Computed values

crystal & space group & method & result \\
\hline
NaVNH$_{3}$O$_{3}$ & P6$_{3}$ & r²SCAN & EFG V$_{zz}$ (N) -3.17 ×10²¹ V/m²; asymmetry parameter of the electric field gradient at N 0.00; abs(C$_{Q}$) for N 1.57 MHz; highest zero-field quadrupole resonance frequency of the N nuclei 1.18 MHz; EFG V$_{zz}$ (H) 2.91 ×10²¹ V/m²; asymmetry parameter of the electric field gradient at H 0.06 \\
manganese chromium sulfide MnCrS$_{4}$ & P2/m & r2SCAN+rVV10 & EFG V$_{zz}$ (Mn) -0.43 ×10²¹ V/m²; asymmetry parameter of the electric field gradient at Mn 0.77; abs(C$_{Q}$) for Mn 3.39 MHz; highest zero-field quadrupole resonance frequency of the Mn nuclei 0.932 MHz; EFG V$_{zz}$ (Cr) -0.34 ×10²¹ V/m²; asymmetry parameter of the electric field gradient at Cr 0.58 \\
LaCaBaSbO$_{6}$ & P$\bar{1}$ & r²SCAN & EFG V$_{zz}$ (Ba) 7.80 ×10²¹ V/m²; asymmetry parameter of the electric field gradient at Ba 0.76; abs(C$_{Q}$) for Ba 44.5 MHz; highest zero-field quadrupole resonance frequency of the Ba nuclei 24.3 MHz; EFG V$_{zz}$ (Ca) -4.49 ×10²¹ V/m²; asymmetry parameter of the electric field gradient at Ca 0.23 \\
La$_{8}$Ge$_{5}$P & I$\bar{4}$ & r²SCAN & EFG V$_{zz}$ (P) 2.77 ×10²¹ V/m²; asymmetry parameter of the electric field gradient at P 0.00 \\
Ti3TlN & Pm-3m & r²SCAN & EFG V$_{zz}$ (N) -1.53 ×10²¹ V/m²; asymmetry parameter of the electric field gradient at N 0.00; abs(C$_{Q}$) for N 0.756 MHz; highest zero-field quadrupole resonance frequency of the N nuclei 0.567 MHz \\
HfGa12 & Im-3 & r²SCAN & EFG V$_{zz}$ (Hf) 0.00 ×10²¹ V/m²; EFG V$_{zz}$ (Ga) -5.20 ×10²¹ V/m²; asymmetry parameter of the electric field gradient at Ga 0.48; abs(C$_{Q}$) for Ga 21.5 MHz; highest zero-field quadrupole resonance frequency of the Ga nuclei 11.2 MHz \\
tetragonal La-1111 & - & r²SCAN & EFG V$_{zz}$ (La) 5.68 ×10²¹ V/m²; asymmetry parameter of the electric field gradient at La 0.30; abs(C$_{Q}$) for La 28.3 MHz; highest zero-field quadrupole resonance frequency of the La nuclei 6.01 MHz; EFG V$_{zz}$ (Fe) 1.97 ×10²¹ V/m²; asymmetry parameter of the electric field gradient at Fe 0.77 \\
cesium silver vanadium selenide CsAg$_{2}$VSe$_{4}$ & Ama2 & r2SCAN+rVV10 & EFG V$_{zz}$ (Cs) -4.23 ×10²¹ V/m²; asymmetry parameter of the electric field gradient at Cs 0.64; abs(C$_{Q}$) for Cs 0.351 MHz; highest zero-field quadrupole resonance frequency of the Cs nuclei 0.072 MHz; EFG V$_{zz}$ (V) -1.29 ×10²¹ V/m²; asymmetry parameter of the electric field gradient at V 0.95 \\
C$_{17}$H$_{15}$NO$_{5}$ & P$\bar{1}$ & r2SCAN+rVV10 & EFG V$_{zz}$ (N) -2.51 ×10²¹ V/m²; asymmetry parameter of the electric field gradient at N 0.12; abs(C$_{Q}$) for N 1.24 MHz; highest zero-field quadrupole resonance frequency of the N nuclei 0.969 MHz \\
Fe$_{3}$CoPt$_{12}$ intermetallic & P4/mmm & r²SCAN & EFG V$_{zz}$ (Co) -2.45 ×10²¹ V/m²; abs(C$_{Q}$) for Co 24.8 MHz; highest zero-field quadrupole resonance frequency of the Co nuclei 5.30 MHz \\
YNi$_{4}$Ga intermetallic & P$\bar{6}$m2 & r²SCAN & EFG V$_{zz}$ (Y) 4.70 ×10²¹ V/m²; asymmetry parameter of the electric field gradient at Y 0.00; EFG V$_{zz}$ (Ga) -8.46 ×10²¹ V/m²; asymmetry parameter of the electric field gradient at Ga 0.00; abs(C$_{Q}$) for Ga 35.0 MHz; highest zero-field quadrupole resonance frequency of the Ga nuclei 17.5 MHz \\
YTiB4 & P6/mmm & r²SCAN & EFG V$_{zz}$ (Y) -2.22 ×10²¹ V/m²; asymmetry parameter of the electric field gradient at Y 0.00; EFG V$_{zz}$ (Ti) 1.25 ×10²¹ V/m²; asymmetry parameter of the electric field gradient at Ti 0.00; abs(C$_{Q}$) for Ti 7.47 MHz; highest zero-field quadrupole resonance frequency of the Ti nuclei 1.60 MHz \\